First-principles data

Crystal	Symmetry	Functional	Atomization energy per atom [eV atom⁻¹]	Volumetric mass density [g cm⁻³]
Li4Pu3S8	R-3m	r²SCAN	4.29	4.89